Formula	Space group	System	Functional	Sb IS vs. InSb [mm/s]	e²qQ for Sb [mm/s]	Main component Vzz of the EFG tensor at Sb [×10²¹ V/m²]	η of the EFG at Sb
NaCa3Sb2H	Immm	121Sb Mössbauer spectrum	r2SCAN+rVV10	1.71	-1.21	2.76	0.16